DFT results

tetragonal Ca2 La1 Zn3 [P4/mmm] | PBEsol | conventional cell volume: 144.7 Å³ | number of atoms in the cell: 6